DFT results

With DFT-PBEsol, we obtain for BeTaSi (P63/mmc) a formation energy of -0.32 eV/atom.
With DFT-r2SCAN, we obtain for Al₅CoTi (P4/mmm, No. 123) a formation energy of -0.42 eV/atom.
Calculations on K₂VO₆As (Pmc2₁, No. 26) with DFT-r2SCAN yield a formation energy of -2.11 eV/atom.
Calculations on Ta₃ScS₆ (P6₃22, No. 182) with DFT-r2SCAN yield a formation energy of -1.55 eV/atom.
Calculations on Mg₅Te₃O₁₂ (P3, No. 143) with r2SCAN+rVV10 yield a formation energy of -2.14 eV/atom.
With r2SCAN+U, we obtain for CsMnO4 (Pnma) a formation energy of -1.40 eV/atom.
With DFT-PBEsol, we obtain for SnCuPdSb (P3m1, No. 156) a formation energy of -0.28 eV/atom.
With DFT-r2SCAN, we obtain for SrAg (Cmcm) a formation energy of -0.29 eV/atom.